r²SCAN predicts that orthorhombic Ni5Ir3 (Cmmm, orthorhombic) has a plasma frequency of 4.91 eV, a rms Fermi velocity of 2.91 ×10⁵ m/s, a resistivity times mean free path of 6.74 ×10⁻¹⁶ Ω m², a lowest plasma frequency of 4.53 eV, a highest plasma frequency of 5.12 eV and a resistivity times mean free path along best axis of 6.12 ×10⁻¹⁶ Ω m².
r²SCAN gives triclinic Re2P5 (P-1, triclinic) a mean Bader basin volume (Re) of 14.9 Å³ and a mean Bader basin volume (P) of 16.0 Å³.
r²SCAN+U predicts that the (001) surface of Co3(BO3)2 (Pnnm) (ending in Co over 2 O) has a surface energy of 1.1 J/m2.
r²SCAN predicts that orthorhombic Ni2Pt (Cmcm, orthorhombic) has a formation energy of -0.1 eV/atom.
SevenNet-0 (machine-learned potential) gives trigonal BaLaAu2Sn2 (P-3m1, trigonal) a lowest optical phonon at the zone centre (negative if imaginary) of 14.99 cm⁻¹.
r²SCAN gives Mg4GaSn5 (P4/mmm) a nearest neighbours (Ga–Sn) of 3.11 Å and a nearest neighbours (Mg–Sn) of 3.16 Å.
r²SCAN predicts that CaRh2Ge2 (I4/mmm) has a formation energy of -0.9 eV/atom.
r²SCAN gives tetragonal Rh2ZnNiBi8 (I4/mmm, tetragonal) a volume of 26 Å³/atom.
r²SCAN gives trigonal LaYZn2In2 (P-3m1, trigonal) a unscreened plasma energy of free electrons of 3.44 eV, a least unscreened plasma energy over polarisations of 2.26 eV, a lowest plasmon of 12.10 eV, a sunlight absorbed by an opaque piece of 46 %, a daylight through a 10 nm film of 30 % and a width of hyperbolic range of 0.00 eV.
r²SCAN+rVV10 predicts that P-6m2 WC(10-11) on Fm-3m TiN(100), fit 2 has a work of separation of 2.66 J/m², a shortest distance across of 2.16 Å and a contact potential of 1.30 eV.
r²SCAN+rVV10 shifted to the HSE06 gap gives hexagonal LiGeN (P63mc, hexagonal) a refractive index at 589 nm (across c) of 3.02 and a refractive index at 589 nm (along c) of 2.57.
HSE06+D3(BJ) predicts that TaWS4 (R3m) (2 + 2 superlattice) has a formation energy of -1.1 eV/atom.
PBEsol+DMFT gives FeCo3B2 (Fmm2) a largest lasting moment of a d shell in the paramagnet of 1.470 μB, a largest instantaneous moment of a d shell of 2.164 μB and a mass enhancement of the quasiparticles of 2.242.
r²SCAN with HSE06 band edges gives Sb on Sn's site in BeSnAsP (I212121) (in the growth that favours it most) (remark: further charges may be stable) a formation energy with Fermi level in mid gap of 1.20 eV.
r²SCAN with HSE06 band edges predicts that a H interstitial defect (H_i) in monoclinic Y2Si2O7 (P21/m, monoclinic) (defect formation energy minimized over growth conditions) has a formation energy with Fermi level at valence band top (charge +1) of -2.11 eV and a formation energy with Fermi level at valence band top (charge -1) of 6.13 eV.
r²SCAN predicts that In4Al2P3Sb3 (P3m1) (-1.6% uniaxial strain along [11-20]) has a lowest optical phonon at the zone centre (negative if imaginary) of 26.64 cm⁻¹.